Simulation summary

Al2PAs [P-4m2]; GFN1-xTB (tight binding); unit-cell volume: 85.79 Å³; number of atoms in the cell: 4; volume per atom: 21.45 Å³
Li5O2F [Imm2]; DFT-r2SCAN; conventional cell volume (Z = 2): 142.2 Å³
Ga3AlIn2N6 [P31m]; SevenNet-l3i5 (machine-learned potential); unit-cell volume: 154.2 Å³; number of formula units Z: 1
cubic Fe4 Ti1 Zr1 [F4̄3m]; DFT-r2SCAN (remark: doubtful); cell volume V: 338.9 Å³; number of atoms in the cell: 24
cubic Cs1 O1 Rb1 [F4̄3m]; DFT-PBEsol; conventional cell volume: 327.7 Å³; number of atoms in the cell: 12; volume per atom: 27.31 Å³
tetragonal Au1 Gd1 Mg2 [I4/mmm]; PET-OMat-S (machine-learned potential); volume of the unit cell: 169.0 Å³; number of atoms in the cell: 8; volume per atom: 21.12 Å³
tetragonal In1 Ni1 Pt6 [P4/mmm]; DFT-PBEsol; unit-cell volume: 119.5 Å³; number of atoms in the cell: 8; volume per atom: 14.94 Å³
orthorhombic Au2 Zn3 [Fdd2]; PET-MAD-S 1.6 (machine-learned potential); cell volume V (Z = 8): 624.4 Å³
cubic PdCu₃N (copper palladium nitride) [Pm3̄m]; DFT-r2SCAN; volume of the conventional unit cell (5 atoms): 56.79 Å³
rhombohedral Ti1 V7 [R3̄m]; DFT-PBEsol; volume of the conventional unit cell (hexagonal axes): 640.3 Å³; number of formula units Z: 6
hexagonal Co1 Ge1 Ni3 Si1 [P6̄m2]; PET-OMat-S (machine-learned potential); volume of the conventional unit cell (Z = 1): 68.03 Å³
In6TeS5 [Cm]; rVV10; unit cell volume: 703.8 Å³; number of formula units Z: 2; volume per atom: 29.32 Å³